First-principles data

crystal  space group  case  method  mean nearest-neighbour (NN) spacing [Å]  P-site bond length averaged over the 4 nearest neighbours [Å]
HgZn2PI3  Pm  on the lattice of Zn2HgAsI3  r2SCAN  2.511  2.378